Calculated properties

K4La3InO8 (R-3m) by r²SCAN → electron density of states mass 0.42 m_e, effective density of conduction states at 300 K 6.9e+18 per cm³, distance to the next conduction band 1.38 eV, hole mass 2.2 m_e, hole density of states mass 4.4 m_e, effective density of valence states at 300 K 2.3e+20 per cm³
monoclinic NpPb<sub>2</sub>TeO<sub>8</sub> (P2<sub>1</sub>/c, no. 14) by r²SCAN → electron density of states mass 9.2 m_e, effective density of conduction states at 300 K 7e+20 per cm³, distance to the next conduction band of its spin 0.00 eV, distance to the conduction bottom of the other spin 0.15 eV, hole density of states mass 31 m_e, effective density of valence states at 300 K 4.2e+21 per cm³
trigonal PuCaCsBr<sub>6</sub> (P-31c, no. 163) by r²SCAN+rVV10 → electron density of states mass 12 m_e, effective density of conduction states at 300 K 1.1e+21 per cm³, distance to the next conduction band of its spin 0.00 eV, distance to the conduction bottom of the other spin 1.67 eV, hole density of states mass 22 m_e, effective density of valence states at 300 K 2.5e+21 per cm³
orthorhombic BaGe<sub>2</sub>O<sub>2</sub>N<sub>2</sub> (Pbcn, no. 60) by r²SCAN → electron density of states mass 0.99 m_e, effective density of conduction states at 300 K 2.5e+19 per cm³, distance to the next conduction band 0.00 eV, hole mass 2.0 m_e, hole density of states mass 2.6 m_e, effective density of valence states at 300 K 1e+20 per cm³
monoclinic CmS<sub>2</sub> (P2<sub>1</sub>/c, no. 14) by r²SCAN → electron density of states mass 0.48 m_e, effective density of conduction states at 300 K 8.3e+18 per cm³, distance to the next conduction band of its spin 0.80 eV, hole mass 0.46 m_e, hole density of states mass 1.6 m_e, effective density of valence states at 300 K 5.3e+19 per cm³
monoclinic AcRb<sub>2</sub>CsF<sub>6</sub> (C2/m, no. 12) by r²SCAN → electron density of states mass 0.54 m_e, effective density of conduction states at 300 K 1e+19 per cm³, distance to the next conduction band 2.06 eV, hole mass 7.4 m_e, hole density of states mass 7.4 m_e, effective density of valence states at 300 K 5.1e+20 per cm³
orthorhombic BaRbPS<sub>4</sub> (Pnma, no. 62) by r²SCAN+rVV10 → electron density of states mass 0.71 m_e, effective density of conduction states at 300 K 1.5e+19 per cm³, distance to the next conduction band 0.29 eV, hole mass 1.3 m_e, hole density of states mass 2.7 m_e, effective density of valence states at 300 K 1.1e+20 per cm³
RbMg2Zn2P3 (R-3m) by r²SCAN → electron density of states mass 0.15 m_e, effective density of conduction states at 300 K 1.5e+18 per cm³, distance to the next conduction band 2.03 eV, hole mass 0.97 m_e, hole density of states mass 2.0 m_e, effective density of valence states at 300 K 7e+19 per cm³
monoclinic Sr<sub>3</sub>S<sub>2</sub>Cl<sub>2</sub> (C2/m, no. 12) by r²SCAN+rVV10 → electron density of states mass 0.91 m_e, effective density of conduction states at 300 K 2.2e+19 per cm³, distance to the next conduction band 1.21 eV, hole mass 2.3 m_e, hole density of states mass 4.3 m_e, effective density of valence states at 300 K 2.3e+20 per cm³
Cs3HS2O8 (C2/m) by r²SCAN → electron density of states mass 0.48 m_e, effective density of conduction states at 300 K 8.4e+18 per cm³, distance to the next conduction band 1.31 eV, hole mass 16 m_e, hole density of states mass 19 m_e, effective density of valence states at 300 K 2.1e+21 per cm³
monoclinic Ni<sub>2</sub>RaS<sub>4</sub> (P2<sub>1</sub>/m, no. 11) by r²SCAN → electron density of states mass 3.4 m_e, effective density of conduction states at 300 K 1.5e+20 per cm³, distance to the next conduction band 0.00 eV, hole mass 3.1 m_e, hole density of states mass 4.2 m_e, effective density of valence states at 300 K 2.2e+20 per cm³
SrSiAs2 (I-42d) by r²SCAN+rVV10 → electron density of states mass 1.0 m_e, effective density of conduction states at 300 K 2.7e+19 per cm³, distance to the next conduction band 0.51 eV, hole mass 0.33 m_e, hole density of states mass 0.35 m_e, effective density of valence states at 300 K 5.3e+18 per cm³